## Ba2Pd7ZnP3 (No. 119)
r2SCAN results
principal component of the electric field gradient at the barium site: 8.15 ×10²¹ V/m²
asymmetry parameter η of the Ba EFG tensor: 0.08
magnitude of the Ba quadrupole coupling constant: 46.5 MHz
frequency of the uppermost Ba NQR line: 23.3 MHz
principal component of the electric field gradient at the zinc site: 0.17 ×10²¹ V/m²
asymmetry parameter η of the Zn EFG tensor: 0.00